Simulation summary

1. interface of Mg$_{0.5}$Hg$_{0.5}$S with Cd$_{0.625}$Hg$_{0.375}$S, (001) orientation, at the in-plane lattice constant of GaAs: HSE06+SOC conduction band offset (Cd0.625Hg0.375S relative to Mg0.5Hg0.5S) -0.424 eV, valence band offset (Mg0.5Hg0.5S relative to Cd0.625Hg0.375S) -0.291 eV, calculated E$_g$(Mg0.5Hg0.5S) 2.01 eV, calculated E$_g$(Cd0.625Hg0.375S) 1.29 eV
2. interface of In$_{0.25}$Al$_{0.1875}$Ga$_{0.5625}$P with Ga$_{0.5}$Al$_{0.5}$As, (001) orientation, at the in-plane lattice constant of GaAs: HSE06+SOC conduction band offset (Ga0.5Al0.5As relative to In0.25Al0.1875Ga0.5625P) 0.182 eV, valence band offset (In0.25Al0.1875Ga0.5625P relative to Ga0.5Al0.5As) -0.214 eV, calculated E$_g$(In$_{0.25}$Al$_{0.1875}$Ga$_{0.5625}$P) 1.988 eV, calculated E$_g$(Ga0.5Al0.5As) 1.956 eV
3. interface of KNb0.5Ta0.5O3 with AgNbO3, (001) orientation, at the in-plane lattice constant of KNb0.5Ta0.5O3: a dielectric-dependent hybrid+SOC (remark: this method failed a lab check: barrier for electrons) conduction band offset (AgNbO3 relative to KNb0.5Ta0.5O3) -0.287 eV
4. interface of GaAs$_{0.625}$P$_{0.125}$Sb$_{0.25}$ with Al$_{0.125}$Ga$_{0.875}$P$_{0.5}$Sb$_{0.5}$, (110) orientation, at the in-plane lattice constant of GaAs: HSE06+SOC conduction band offset (Al$_{0.125}$Ga$_{0.875}$P$_{0.5}$Sb$_{0.5}$ relative to GaAs$_{0.625}$P$_{0.125}$Sb$_{0.25}$) -0.056 eV, valence band offset (GaAs$_{0.625}$P$_{0.125}$Sb$_{0.25}$ relative to Al$_{0.125}$Ga$_{0.875}$P$_{0.5}$Sb$_{0.5}$) 0.012 eV, calculated E$_g$(GaAs$_{0.625}$P$_{0.125}$Sb$_{0.25}$) 1.091 eV, calculated E$_g$(Al$_{0.125}$Ga$_{0.875}$P$_{0.5}$Sb$_{0.5}$) 1.047 eV
5. interface of Sn$_{0.09375}$Si$_{0.90625}$ with Ge$_{0.1875}$Si$_{0.8125}$, (001) orientation, at the in-plane lattice constant of Si$_{0.21875}$Ge$_{0.78125}$: HSE06+SOC conduction band offset (Ge0.1875Si0.8125 relative to Sn0.09375Si0.90625) -0.0514 eV, valence band offset (Sn0.09375Si0.90625 relative to Ge0.1875Si0.8125) 0.0228 eV, calculated E$_g$(Sn0.09375Si0.90625) 0.691 eV, calculated E$_g$(Ge0.1875Si0.8125) 0.662 eV
6. interface of Ga$_{0.0625}$In$_{0.9375}$P with Ga$_{0.4375}$In$_{0.5625}$As, (110) orientation, at the in-plane lattice constant of InP: HSE06+SOC conduction band offset (Ga0.4375In0.5625As relative to Ga0.0625In0.9375P) -0.301 eV, valence band offset (Ga0.0625In0.9375P relative to Ga0.4375In0.5625As) -0.442 eV, calculated E$_g$(Ga0.0625In0.9375P) 1.351 eV, calculated E$_g$(Ga0.4375In0.5625As) 0.608 eV
7. interface of β-Al1.25In0.5Ga0.25O3 with β-Ga1.5Al0.5O3, (001) orientation, at the in-plane lattice constant of β-Ga1.5Al0.5O3: a dielectric-dependent hybrid+SOC conduction band offset (β-Ga1.5Al0.5O3 relative to β-Al1.25In0.5Ga0.25O3) -0.039 eV, calculated E$_g$(β-Al$_{1.25}$In$_{0.5}$Ga$_{0.25}$O$_3$) 5.603 eV, calculated E$_g$(β-Ga1.5Al0.5O3) 5.547 eV
8. In0.5625Ga0.4375As0.875Sb0.125/In0.375Al0.625As0.5625Sb0.4375 on InP(001): HSE06+SOC conduction band offset (In$_{0.375}$Al$_{0.625}$As$_{0.5625}$Sb$_{0.4375}$ relative to In$_{0.5625}$Ga$_{0.4375}$As$_{0.875}$Sb$_{0.125}$) 0.897 eV, valence band offset (In$_{0.5625}$Ga$_{0.4375}$As$_{0.875}$Sb$_{0.125}$ relative to In$_{0.375}$Al$_{0.625}$As$_{0.5625}$Sb$_{0.4375}$) -0.037 eV, calculated E$_g$(In$_{0.5625}$Ga$_{0.4375}$As$_{0.875}$Sb$_{0.125}$) 0.411 eV, calculated E$_g$(In$_{0.375}$Al$_{0.625}$As$_{0.5625}$Sb$_{0.4375}$) 1.271 eV
9. interface of Ga$_{0.75}$Al$_{0.25}$Sb with AlSb, (110) orientation, at the in-plane lattice constant of Al$_{0.3125}$Ga$_{0.6875}$Sb: HSE06+SOC conduction band offset (AlSb relative to Ga0.75Al0.25Sb) 0.290 eV, valence band offset (Ga0.75Al0.25Sb relative to AlSb) 0.321 eV, calculated E$_g$(Ga0.75Al0.25Sb) 0.860 eV, calculated E$_g$(AlSb) 1.471 eV
10. interface of Ga$_{0.0625}$Al$_{0.9375}$N with Ga$_{0.4375}$Al$_{0.5625}$N, (0001) orientation, at the in-plane lattice constant of GaN: HSE06+SOC conduction band offset (Ga0.4375Al0.5625N relative to Ga0.0625Al0.9375N) -0.575 eV, calculated E$_g$(Ga0.0625Al0.9375N) 4.930 eV, calculated E$_g$(Ga0.4375Al0.5625N) 4.217 eV
11. interface of Al$_{0.75}$Ga$_{0.25}$As$_{0.625}$Sb$_{0.375}$ with GaSb$_{0.375}$As$_{0.625}$, (001) orientation, at the in-plane lattice constant of InP: HSE06+SOC conduction band offset (GaSb0.375As0.625 relative to Al0.75Ga0.25As0.625Sb0.375) -0.534 eV, valence band offset (Al0.75Ga0.25As0.625Sb0.375 relative to GaSb0.375As0.625) -0.357 eV, calculated E$_g$(Al$_{0.75}$Ga$_{0.25}$As$_{0.625}$Sb$_{0.375}$) 1.53 eV, calculated E$_g$(GaSb0.375As0.625) 0.637 eV
12. interface of AlAs$_{0.125}$P$_{0.125}$Sb$_{0.75}$ with In$_{0.375}$Ga$_{0.625}$P$_{0.4375}$Sb$_{0.5625}$, (110) orientation, at the in-plane lattice constant of InP: HSE06+SOC conduction band offset (In$_{0.375}$Ga$_{0.625}$P$_{0.4375}$Sb$_{0.5625}$ relative to AlAs$_{0.125}$P$_{0.125}$Sb$_{0.75}$) -0.146 eV, valence band offset (AlAs$_{0.125}$P$_{0.125}$Sb$_{0.75}$ relative to In$_{0.375}$Ga$_{0.625}$P$_{0.4375}$Sb$_{0.5625}$) -0.139 eV, calculated E$_g$(AlAs$_{0.125}$P$_{0.125}$Sb$_{0.75}$) 1.090 eV, calculated E$_g$(In$_{0.375}$Ga$_{0.625}$P$_{0.4375}$Sb$_{0.5625}$) 0.805 eV
13. interface of Ge0.5Si0.5 with Ge0.03125Si0.96875, (001) orientation, at the in-plane lattice constant of Ge0.5Si0.5: HSE06+SOC conduction band offset (Ge0.03125Si0.96875 relative to Ge0.5Si0.5) -0.418 eV, valence band offset (Ge0.5Si0.5 relative to Ge0.03125Si0.96875) 0.251 eV, calculated E$_g$(Ge0.5Si0.5) 0.968 eV, calculated E$_g$(Ge0.03125Si0.96875) 0.801 eV
14. InP0.125Sb0.875/In0.4375Al0.5625As0.125Sb0.875 on InP0.25Sb0.75(001): HSE06+SOC conduction band offset (In$_{0.4375}$Al$_{0.5625}$As$_{0.125}$Sb$_{0.875}$ relative to InP$_{0.125}$Sb$_{0.875}$) 0.554 eV, calculated E$_g$(In$_{0.4375}$Al$_{0.5625}$As$_{0.125}$Sb$_{0.875}$) 0.872 eV
15. interface of SrSn0.5Hf0.5O3 with Pb0.5Sr0.5HfO3, (001) orientation, at the in-plane lattice constant of Pb0.5Sr0.5HfO3: a dielectric-dependent hybrid+SOC (remark: this method failed a lab check: barrier for electrons) conduction band offset (Pb0.5Sr0.5HfO3 relative to SrSn0.5Hf0.5O3) -0.998 eV
16. interface of AlSb with GaSb$_{0.9375}$As$_{0.0625}$, (001) orientation, at the in-plane lattice constant of InAs: HSE06+SOC conduction band offset (GaSb0.9375As0.0625 relative to AlSb) -0.464 eV, valence band offset (AlSb relative to GaSb0.9375As0.0625) -0.408 eV, calculated E$_g$(AlSb) 1.42 eV, calculated E$_g$(GaSb0.9375As0.0625) 0.548 eV
17. AlSb/InP0.5Sb0.5 on InAs(001): HSE06+SOC conduction band offset (InP$_{0.5}$Sb$_{0.5}$ relative to AlSb) -0.852 eV, valence band offset (AlSb relative to InP$_{0.5}$Sb$_{0.5}$) -0.090 eV, calculated E$_g$(AlSb) 1.419 eV, calculated E$_g$(InP$_{0.5}$Sb$_{0.5}$) 0.478 eV
18. interface of β-In0.5Al0.5GaO3 with β-Ga2O3, (010) orientation, at the in-plane lattice constant of β-In0.5Al0.5GaO3: a dielectric-dependent hybrid+SOC conduction band offset (β-Ga2O3 relative to β-In0.5Al0.5GaO3) -0.020 eV, calculated E$_g$(β-In0.5Al0.5GaO3) 4.685 eV, calculated E$_g$(β-Ga$_2$O$_3$) 4.796 eV
19. interface of Sn$_{0.125}$Si$_{0.875}$ with Sn$_{0.03125}$Ge$_{0.96875}$, (001) orientation, at the in-plane lattice constant of Ge: HSE06+SOC conduction band offset (Sn0.03125Ge0.96875 relative to Sn0.125Si0.875) 0.450 eV, calculated E$_g$(Sn0.03125Ge0.96875) 0.614 eV
20. interface of β-Al$_{0.25}$In$_{0.25}$Ga$_{1.5}$O$_3$ with β-Al$_{0.5}$In$_{0.25}$Ga$_{1.25}$O$_3$, ($\bar{2}$01) orientation, at the in-plane lattice constant of β-Al$_{0.5}$In$_{0.25}$Ga$_{1.25}$O$_3$: a dielectric-dependent hybrid+SOC conduction band offset (β-Al$_{0.5}$In$_{0.25}$Ga$_{1.25}$O$_3$ relative to β-Al$_{0.25}$In$_{0.25}$Ga$_{1.5}$O$_3$) 0.170 eV, calculated E$_g$(β-Al$_{0.25}$In$_{0.25}$Ga$_{1.5}$O$_3$) 5.004 eV, calculated E$_g$(β-Al$_{0.5}$In$_{0.25}$Ga$_{1.25}$O$_3$) 5.127 eV
21. interface of CdTe with Cd$_{0.875}$Mg$_{0.125}$Se$_{0.1875}$Te$_{0.8125}$, (001) orientation, at the in-plane lattice constant of CdTe: HSE06+SOC conduction band offset (Cd$_{0.875}$Mg$_{0.125}$Se$_{0.1875}$Te$_{0.8125}$ relative to CdTe) -0.0778 eV, valence band offset (CdTe relative to Cd$_{0.875}$Mg$_{0.125}$Se$_{0.1875}$Te$_{0.8125}$) 0.116 eV, calculated E$_g$(CdTe) 1.27 eV, calculated E$_g$(Cd$_{0.875}$Mg$_{0.125}$Se$_{0.1875}$Te$_{0.8125}$) 1.31 eV
22. interface of AlP$_{0.8125}$As$_{0.1875}$ with GaP$_{0.375}$As$_{0.625}$, (110) orientation, at the in-plane lattice constant of GaP: HSE06+SOC conduction band offset (GaP0.375As0.625 relative to AlP0.8125As0.1875) 0.445 eV, valence band offset (AlP0.8125As0.1875 relative to GaP0.375As0.625) -0.924 eV, calculated E$_g$(AlP0.8125As0.1875) 1.995 eV, calculated E$_g$(GaP0.375As0.625) 1.515 eV
23. interface of Sn0.09375Si0.90625 with Ge0.75Si0.25, (001) orientation, at the in-plane lattice constant of Ge0.75Si0.25: HSE06+SOC conduction band offset (Ge0.75Si0.25 relative to Sn0.09375Si0.90625) 0.503 eV, calculated E$_g$(Ge0.75Si0.25) 0.925 eV
24. interface of Hg$_{0.1875}$Zn$_{0.3125}$Cd$_{0.5}$S with Hg$_{0.3125}$Zn$_{0.6875}$S$_{0.6875}$Se$_{0.3125}$, (001) orientation, at the in-plane lattice constant of GaAs: HSE06+SOC conduction band offset (Hg$_{0.3125}$Zn$_{0.6875}$S$_{0.6875}$Se$_{0.3125}$ relative to Hg$_{0.1875}$Zn$_{0.3125}$Cd$_{0.5}$S) 0.135 eV, valence band offset (Hg$_{0.1875}$Zn$_{0.3125}$Cd$_{0.5}$S relative to Hg$_{0.3125}$Zn$_{0.6875}$S$_{0.6875}$Se$_{0.3125}$) -0.335 eV, calculated E$_g$(Hg$_{0.1875}$Zn$_{0.3125}$Cd$_{0.5}$S) 1.978 eV, calculated E$_g$(Hg$_{0.3125}$Zn$_{0.6875}$S$_{0.6875}$Se$_{0.3125}$) 1.778 eV
25. interface of GaSb$_{0.4375}$As$_{0.5625}$ with Al$_{0.5625}$In$_{0.4375}$P, (001) orientation, at the in-plane lattice constant of GaAs: HSE06+SOC conduction band offset (Al0.5625In0.4375P relative to GaSb0.4375As0.5625) -0.101 eV, valence band offset (GaSb0.4375As0.5625 relative to Al0.5625In0.4375P) 1.41 eV, calculated E$_g$(GaSb0.4375As0.5625) 0.866 eV, calculated E$_g$(Al0.5625In0.4375P) 2.18 eV
26. Si0.34375Ge0.65625/Si0.9375Sn0.0625 on Si0.4375Ge0.5625(001): HSE06+SOC conduction band offset (Si$_{0.9375}$Sn$_{0.0625}$ relative to Si$_{0.34375}$Ge$_{0.65625}$) -0.451 eV, valence band offset (Si$_{0.34375}$Ge$_{0.65625}$ relative to Si$_{0.9375}$Sn$_{0.0625}$) 0.330 eV, calculated E$_g$(Si$_{0.34375}$Ge$_{0.65625}$) 0.941 eV, calculated E$_g$(Si$_{0.9375}$Sn$_{0.0625}$) 0.821 eV
27. interface of In$_{0.5}$Ga$_{0.5}$As$_{0.0625}$Sb$_{0.9375}$ with In$_{0.4375}$Al$_{0.5625}$As$_{0.6875}$Sb$_{0.3125}$, (001) orientation, at the in-plane lattice constant of In$_{0.125}$Al$_{0.875}$Sb: HSE06+SOC conduction band offset (In$_{0.4375}$Al$_{0.5625}$As$_{0.6875}$Sb$_{0.3125}$ relative to In$_{0.5}$Ga$_{0.5}$As$_{0.0625}$Sb$_{0.9375}$) 0.111 eV, valence band offset (In$_{0.5}$Ga$_{0.5}$As$_{0.0625}$Sb$_{0.9375}$ relative to In$_{0.4375}$Al$_{0.5625}$As$_{0.6875}$Sb$_{0.3125}$) 0.448 eV, calculated E$_g$(In$_{0.5}$Ga$_{0.5}$As$_{0.0625}$Sb$_{0.9375}$) 0.239 eV, calculated E$_g$(In$_{0.4375}$Al$_{0.5625}$As$_{0.6875}$Sb$_{0.3125}$) 0.799 eV
28. interface of InP$_{0.375}$As$_{0.625}$ with Ga$_{0.4375}$In$_{0.5625}$As, (001) orientation, at the in-plane lattice constant of InP: HSE06+SOC conduction band offset (Ga0.4375In0.5625As relative to InP0.375As0.625) -0.033 eV, valence band offset (InP0.375As0.625 relative to Ga0.4375In0.5625As) -0.063 eV, calculated E$_g$(InP0.375As0.625) 0.697 eV, calculated E$_g$(Ga0.4375In0.5625As) 0.601 eV
29. interface of Ga$_{0.0625}$Al$_{0.9375}$N with In$_{0.125}$Al$_{0.625}$Ga$_{0.25}$N, (10$\bar{1}$0) orientation, at the in-plane lattice constant of AlN: HSE06+SOC conduction band offset (In0.125Al0.625Ga0.25N relative to Ga0.0625Al0.9375N) -0.920 eV, calculated E$_g$(Ga0.0625Al0.9375N) 5.458 eV, calculated E$_g$(In$_{0.125}$Al$_{0.625}$Ga$_{0.25}$N) 3.983 eV
30. In0.1875Al0.8125As/GaAs on GaAs(001): HSE06+SOC conduction band offset (GaAs relative to In$_{0.1875}$Al$_{0.8125}$As) -0.142 eV, valence band offset (In$_{0.1875}$Al$_{0.8125}$As relative to GaAs) -0.402 eV, calculated E$_g$(In$_{0.1875}$Al$_{0.8125}$As) 1.848 eV, calculated E$_g$(GaAs) 1.304 eV
31. interface of SrHfO$_3$ with Sr$_{0.5}$Pb$_{0.5}$Sn$_{0.5}$Ti$_{0.5}$O$_3$, (001) orientation, at the in-plane lattice constant of Sr$_{0.5}$Pb$_{0.5}$Sn$_{0.5}$Ti$_{0.5}$O$_3$: a dielectric-dependent hybrid+SOC (remark: this method failed a lab check: barrier for electrons) conduction band offset (Sr$_{0.5}$Pb$_{0.5}$Sn$_{0.5}$Ti$_{0.5}$O$_3$ relative to SrHfO$_3$) -1.373 eV
32. interface of Ga0.25Al0.75P with Al0.9375In0.0625P, (001) orientation, at the in-plane lattice constant of Ga0.25Al0.75P: HSE06+SOC conduction band offset (Al0.9375In0.0625P relative to Ga0.25Al0.75P) -0.128 eV, valence band offset (Ga0.25Al0.75P relative to Al0.9375In0.0625P) 0.0712 eV, calculated E$_g$(Ga0.25Al0.75P) 2.24 eV, calculated E$_g$(Al0.9375In0.0625P) 2.19 eV